| compound | space group | functional | result |
|---|---|---|---|
| Rh$_{2}$ScZr | Fm$\bar{3}$m | DFT (PBEsol) | volume of the unit cell (Z = 4) 268.2 Å³; volume per atom 16.76 Å³ |
| CoInIrS$_{4}$ | Imma | r2SCAN+rVV10 | cell volume (Z = 4) 513.2 Å³ |
| Cu$_{2}$F$_{9}$InK$_{3}$ | C2/m | DFT (r2SCAN) | conventional cell volume (Z = 2) 435.0 Å³ |
| Ba3MgTiWO9 | P63mc | DFT (r2SCAN) | unit cell volume 413.4 Å³; number of formula units Z 2 |
| LuAlO3 | R-3c | DFT (r2SCAN) | unit cell volume (hexagonal axes, 30 atoms) 296.1 Å³ |
| Ga2SeS | P-6m2 | PET-OMAD-S+D3(BJ) (machine-learned potential) | unit cell volume (8 atoms) 172.7 Å³; volume per atom 21.58 Å³ |
| Lu3CuO6 | P-1 | DFT (PBEsol) | volume of the conventional unit cell (Z = 1) 121.2 Å³ |
| Ca2CdP2 | P3m1 | PET-OMat-S (machine-learned potential) | volume of the conventional unit cell 122.6 Å³; number of formula units Z 1 |
| BGaNP | P$\bar{6}$m2 | PBE+D3(BJ) | conventional cell volume (Z = 1) 61.80 Å³ |
| Al$_{4}$NiRu$_{3}$ | Cmmm | DFT (r2SCAN) | cell volume (Z = 2) 206.9 Å³ |
| MgLaNi2As2 | P-3m1 | DFT-LDA | cell volume V 98.94 Å³; number of atoms in the cell 6 |
| β-O$_{2}$Te | Pbca | r2SCAN+D3(BJ) | volume of the conventional unit cell 364.7 Å³; number of atoms in the cell 24; volume per atom 15.20 Å³ |
| ordered Cs$_{0.25}$Li$_{0.75}$F | Pm$\bar{3}$m | DFT (PBEsol) | unit-cell volume 132.6 Å³; number of atoms in the cell 8 |
| rock salt GeSe | - | DFT (PBE) | unit cell volume 181.3 Å³; number of atoms in the cell 8; volume per atom 22.66 Å³ |
| CaCuPd | Pnma | r2SCAN+rVV10 | volume of the unit cell (12 atoms) 224.6 Å³ |
| Co$_{2}$VZn | Fm$\bar{3}$m | DFT (r2SCAN) | volume of the unit cell 186.4 Å³; number of atoms in the cell 16 |
| Al$_{5}$CuNi | R3m | PET-OMat-S (machine-learned potential) | volume of the unit cell (hexagonal axes, 21 atoms) 303.6 Å³; volume per atom 14.46 Å³ |
| NbO$_{8}$V$_{3}$ | C2/m | DFT (r2SCAN) | unit-cell volume 299.3 Å³; number of formula units Z 2 |
| Y2C | R-3m | DFT-LDA | cell volume (hexagonal axes, 9 atoms) 194.8 Å³ |
| NTi$_{3}$ | P6$_{3}$22 | MACE-MPA-0 (machine-learned potential) | volume of the conventional unit cell 111.0 Å³; number of atoms in the cell 8; volume per atom 13.88 Å³ |
| AuCo$_{2}$Sn$_{2}$ | Pmma | DFT (PBEsol) | cell volume 160.7 Å³; number of formula units Z 2 |
| B$_{2}$O$_{4}$Sr | C2/c | DFT (PBE) | unit cell volume (28 atoms) 357.0 Å³ |
| LaYAl2 | P4/mmm | PET-OMat-S (machine-learned potential) | volume of the unit cell (4 atoms) 101.4 Å³ |
| hexagonal H$_{3}$O$_{3}$Pr | - | DFT (PBE) | volume of the conventional unit cell 138.3 Å³; number of atoms in the cell 14 |
| yellow ClIn | - | DFT (PBE) | volume of the conventional unit cell 1999 Å³; number of atoms in the cell 64; volume per atom 31.24 Å³ |
| AgMgSb | F$\bar{4}$3m | r2SCAN+rVV10 | unit cell volume (Z = 4) 272.5 Å³ |
| CaPd$_{2}$Zn$_{2}$ | Fmmm | hybrid DFT (HSE06) | unit cell volume 382.8 Å³; number of formula units Z 4; volume per atom 19.14 Å³ |
| CsK$_{2}$O$_{8}$P$_{2}$Sc | P$\bar{3}$m1 | DFT (r2SCAN) | unit cell volume 206.5 Å³; number of formula units Z 1 |
| Li$_{3}$Ni$_{2}$Sc | P6/mmm | DFT (r2SCAN) | cell volume (Z = 1) 84.66 Å³ |
| C$_{12}$H$_{10}$Cl$_{2}$N$_{2}$O$_{2}$ | P$\bar{1}$ | r2SCAN+rVV10 | volume of the conventional unit cell (Z = 2) 599.2 Å³; volume per atom 10.70 Å³ |
| ordered Cd$_{0.5}$Hg$_{0.5}$Se | R3m | optPBE-vdW | unit cell volume (hexagonal axes) 737.5 Å³; number of atoms in the cell 24; volume per atom 30.73 Å³ |
| CaF$_{6}$Li$_{2}$Mg | R3 | vdW-DF | unit cell volume (hexagonal axes) 367.2 Å³; number of formula units Z 3 |